DFT results

* LuOCl [R-3m], orbitals: Cl Lu O: r²SCAN+D4 theoretical difference between the minimum direct gap and the fundamental band gap of the freestanding monolayer 0.45 eV, IP of the freestanding monolayer 8.22 eV, vacuum potential step across an isolated monolayer 0.00 eV, theoretical Eg(monolayer) − Eg(bulk) 0.11 eV, 2D magnetization M2D of a freestanding layer 0 μB per nm²
* I₂Lu₂Si [R3̄m]: r²SCAN+rVV10 theoretical difference between the minimum direct gap and the fundamental band gap of the freestanding monolayer 0.51 eV, IP of the freestanding monolayer 4.61 eV, vacuum potential step across an isolated monolayer 0.00 eV, theoretical Eg(monolayer) − Eg(bulk) 0.05 eV, 2D magnetization M2D of a freestanding layer 0 μB per nm²
* ClHO₃Si₂ [R3]: optB86b-vdW theoretical difference between the minimum direct gap and the fundamental band gap of the freestanding monolayer 0.04 eV, IP of the freestanding monolayer 7.94 eV, vacuum potential step across an isolated monolayer 0.88 eV, theoretical Eg(monolayer) − Eg(bulk) 0.25 eV, 2D magnetization M2D of a freestanding layer 0 μB per nm²
* ClOTm [R3̄m]: vdW-DF-cx (remark: 4f levels left out) theoretical difference between the minimum direct gap and the fundamental band gap of the freestanding monolayer 0.41 eV, IP of the freestanding monolayer 8.01 eV, vacuum potential step across an isolated monolayer 0.00 eV, theoretical Eg(monolayer) − Eg(bulk) 0.08 eV, exfoliation energy 14.6 meV Å⁻²
* F₆H₆Na₂O [C2/m], orbitals: F H Na O: r²SCAN+rVV10 theoretical difference between the minimum direct gap and the fundamental band gap of the freestanding monolayer 0.07 eV, IP of the freestanding monolayer 9.77 eV, vacuum potential step across an isolated monolayer 0.00 eV, theoretical Eg(monolayer) − Eg(bulk) 0.16 eV, 2D magnetization M2D of a freestanding layer 0 μB per nm²